Computed values

compound	space group	system	functional	remark	result
orthorhombic InPd2Pt3	Fddd	-1% biaxial strain in the (001) plane	PBEsol	-	density of states within about 0.4 eV of the Fermi energy 0.841 states/eV per atom; mean in-plane stress σ∥ (positive = tensile) -2.977 GPa
Sr3PdP4	Immm	-	r²SCAN	-	average QTAIM atomic volume of Sr 19.8 Å3; average QTAIM atomic volume of Pd 23.4 Å3; average QTAIM atomic volume of P 28.5 Å3
PbCl2-type barium bromide chloride	Pnma	-	a thermal average over PBEsol's bands (fitted to HSE06's, with spin-orbit coupling)	-	conductivity effective mass of holes from the HSE06 band structure 3.494 m_0
Sr4La4Al7ReO24	P-43m	-	r²SCAN	-	rigidity modulus 123 GPa; Young's modulus 303 GPa
Pr2Ni2I	Cmcm	-	r2SCAN+rVV10	-	Pr 5d partial density of states at the Fermi level per eV per Pr atom 0.54; Ni 3d partial density of states at the Fermi level per eV per Ni atom 0.85; I 5p partial density of states at the Fermi level per eV per I atom 0.032
monoclinic La4CTe2S	P2/m	-	r2SCAN+rVV10	-	density of states at the Fermi level 0.37 per eV per atom
trigonal Mo2VTiSe4Te4	P3m1	1 + 1 superlattice	r2SCAN+rVV10	-	net magnetic moment μ 0.1 Bohr magnetons per atom
scheelite-type ZnSrF4	-	strontium-site yttrium	r2SCAN with HSE06 band edges	-	charge-state transition level (+/0) referenced to the VBM 6.33 eV; charge-state transition level (+/0) under the CBM 1.27 eV
beta-copper(I) thiocyanate	P6_3mc	hole carriers	HSE06 with spin–orbit coupling	-	thermoelectric power at 900 K and a carrier density of 1e+18 cm⁻³ 689 uV/K; thermoelectric power at 900 K and a carrier density of 1e+19 cm⁻³ 491 uV/K; thermoelectric power at 900 K and a carrier density of 1e+20 cm⁻³ 296 uV/K; thermoelectric power at 900 K and a carrier density of 1e+21 cm⁻³ 120 uV/K
monoclinic Ag5TeS6	C2/m	-	r²SCAN	-	volume-normalized absorption cross section of a small nanosphere in water (400–700 nm) 17 μm²/μm³; volume-normalized absorption cross section of a small nanosphere in water (700–1350 nm) 12 μm²/μm³
Cs2GeCl6	Fm-3m	self-trapped electron	r2SCAN+rVV10	-	E_trap 0.39 eV; depth of the level below the bottom of the conduction band 1.42 eV; strain energy of the distorted lattice 1.03 eV
anti-ThCr2Si2-type BiEr2O2	-	-	r²SCAN	-	magnitude of the O quadrupole coupling constant 0.660 MHz; max. NQR freq. (O) 0.198 MHz
2H-germanium	-	at 600 K	r²SCAN	-	median mean free path of heat-carrying phonons 91 nm; median group speed of heat-conducting phonon modes 2.8 km/s; median heat-carrier lifetime 32 ps
CoPO4	Pna21	-	r2SCAN+U	-	Néel temperature TN 43 K; magnetic transition temperature (MFA) 74 K; Curie-Weiss temperature θCW -98 K; magnon energy bandwidth 12 meV; maximum magnon velocity 4.4 km/s; slowest magnon speed 2.6 km/s
Cu4TeSe2S	I-4	-	r²SCAN	-	Cu 3d partial density of states at the Fermi level per eV per Cu atom 0.46; Te 5s partial density of states at the Fermi level per eV per Te atom 0.016; Te 5p partial density of states at the Fermi level per eV per Te atom 1.26; Se 4p partial density of states at the Fermi level per eV per Se atom 0.81; S 3p partial density of states at the Fermi level per eV per S atom 0.60
scheelite-type AgTcO4	I41/a	-	r2SCAN, of the electrons alone, at long wavelengths	-	Δn 0.042; refraction index 2.263
orthorhombic AuCu5Pd6	Cmmm	-	r²SCAN	-	density of states at the Fermi level with spin-orbit coupling 0.55 per eV per atom
C7H8BiBr3Te	P21/c	-	HSE06	-	calculated Eg 3.2 eV
rhombohedral Ta3ZnMg4N8	R-3m	-	r²SCAN	-	volume-normalized absorption cross section of a small nanosphere in water (400–700 nm) 4.9 μm²/μm³; volume-normalized absorption cross section of a small nanosphere in water (700–1350 nm) 11 μm²/μm³
cubic ordered ZnSe0.25S0.75	P-43m	(100) surface plane, top layer half a layer of Zn, then 2 S, from the bulk band edges	r²SCAN	-	valence band maximum below the vacuum level 5.8 eV
orthorhombic ordered In0.8Al0.2As0.4Sb0.6	Imm2	(100) surface plane, 6.6 Å film	r²SCAN	-	valence band maximum below the vacuum level 4.8 eV
amorphous La60Ga40 oxide	-	-	r2SCAN+rVV10	a learned potential made the glass; this method failed its lab check; its conductivities tend to be low	Allen–Feldman (AF) thermal conductivity at T = 300 K 0.697 W/mK; thermal diffusivity (300 K) 0.316 mm²/s
amorphous As30Ge20Te50	-	-	r2SCAN+rVV10	a learned potential made the glass	mass density 5.28 g/cm³
monoclinic RuOF	P2_1/c	-	r²SCAN	-	unscreened Drude plasma frequency ħω_p 1.68 eV; smallest principal Drude plasma energy ħω_p 1.03 eV; lowest bulk plasmon energy 10.72 eV; opaque-surface solar absorptance α_sol 59 %; daylight transmission at 10 nm thickness 51 %; energy width ΔE of the hyperbolic window 0.00 eV